| Formula | Symmetry | Functional | Result |
|---|---|---|---|
| AlIn₂Sb₃ | P3m1 | HSE06 | volume of the unit cell (Z = 2) 396.8 Å³ |
| ZnCuSrGe₂ | I4̄m2 | HSE12 | volume of the unit cell 194.5 Å³; number of atoms in the cell 10; volume per atom 19.45 Å³ |
| MoP | Fm-3m | PBE | volume of the unit cell 121.5 Å³; number of atoms in the cell 8; volume per atom 15.19 Å³ |
| Pt₂ZrSe₆ | P3̄m1 | PBE+D3(BJ) | volume of the unit cell (9 atoms) 192.9 Å³ |
| Al₈Mn₄Dy | I4/mmm | PBE | volume of the unit cell (26 atoms) 392.3 Å³; volume per atom 15.09 Å³ |
| AlScZnSe₃Te | P1 | LDA | volume of the unit cell 179.5 Å³; number of formula units Z 1 |
| Hf₃Sc₅N₈ | R3̄m | r2SCAN | volume of the unit cell (hexagonal axes) 548.6 Å³; number of formula units Z 3 |
| Hg3Sn2Se2Te3 | R3m | PBEsol | volume of the unit cell (hexagonal axes, Z = 3) 801.7 Å³ |
| AlZrSb | P4/nmm | r2SCAN | volume of the unit cell 132.5 Å³; number of formula units Z 2; volume per atom 22.09 Å³ |
| ordered InP₀.₈As₀.₂ | Imm2 | MACE-MPA-0 (machine-learned potential) | volume of the unit cell (20 atoms) 544.5 Å³; volume per atom 27.23 Å³ |
| Mo2S3 | P21/m | SCAN | volume of the unit cell (Z = 2) 166.1 Å³ |
| Fe₅Mn₃ | R32 | MEAM (force field) | volume of the unit cell (hexagonal axes) 293.4 Å³; number of atoms in the cell 24 |
| Sr2CaCoS6 | P21/c | PBEsol | volume of the unit cell 420.4 Å³; number of atoms in the cell 20; volume per atom 21.02 Å³ |
| HfBaBr₆ | C2/m | r2SCAN+rVV10 | volume of the unit cell 540.6 Å³; number of atoms in the cell 16 |
| Ta3CuZn2 | P4/mmm | PBEsol | volume of the unit cell 90.88 Å³; number of atoms in the cell 6; volume per atom 15.15 Å³ |
| AuAgMg₂O₄ | Cmmm | PBEsol | volume of the unit cell 189.5 Å³; number of atoms in the cell 16 |
| Ga₅As₃Te₃ | P31m | PBE | volume of the unit cell 302.8 Å³; number of atoms in the cell 11; volume per atom 27.53 Å³ |
| ordered Si₀.₅Sn₀.₅ | Fmmm | r2SCAN | volume of the unit cell 456.0 Å³; number of atoms in the cell 16 |
| CaYO4 | Cm | PBEsol | volume of the unit cell (Z = 2) 159.3 Å³ |
| GaInCa₃ | Cmcm | PBEsol | volume of the unit cell (20 atoms) 570.4 Å³ |
| FeYBa₂O₅ | P2₁/c | r2SCAN+U | volume of the unit cell (Z = 4) 601.9 Å³ |
| Zn₄PtY₅ | P4/mmm | PBEsol | volume of the unit cell 215.2 Å³; number of atoms in the cell 10 |
| Cu₂LaMg | P6₃/mmc | PET-OMAD-S (machine-learned potential) | volume of the unit cell (8 atoms) 160.0 Å³ |
| Ag₂SrSiS₃Se | P1 | r2SCAN+SOC | volume of the unit cell 182.2 Å³; number of atoms in the cell 8 |